Computed values

When Sc$_{6}$SeTe$_{8}$ (P3m1) is calculated with rev-vdW-DF2, the conventional cell volume is 433.6 Å³ and the number of formula units Z is 1.

We ran DFT (r2SCAN) on HfScN$_{2}$ (R$\bar{3}$m) and found that its unit-cell volume (hexagonal axes, Z = 3) is 137.6 Å³ and its volume per atom is 11.47 Å³.

We ran DFT-PBE on Ni$_{2}$RhIrMo$_{12}$ (Fm$\bar{3}$) and found that its cell volume (Z = 4) is 962.3 Å³.

When WPt5 (R32) is calculated with DFT-PBEsol, the cell volume V (hexagonal axes, Z = 3) is 270.4 Å³ and the volume per atom is 15.02 Å³.